Calculated properties

Calculations on orthorhombic Cu2GeNi3 [No. 65] with vdW-DF3-opt2 yield a volume of the conventional unit cell of 135.4 Å³ and a number of formula units Z of 2.